DFT-r2SCAN gives a (103) slab of DyMn2Si2 [I4/mmm] (remark: on (103), N next to Dy and Mn, H to Dy and Si) an Ea(NH3(g) dissociative adsorption, r2SCAN) of 0.33 eV, a ΔE‡_diss(NH3*, r²SCAN) of 1.30 eV, an ETS for NH3 dissociation in r2SCAN of 0.328 eV and an EFS(NH3 dissociation, adjacent fragments, r²SCAN) of -0.95 eV.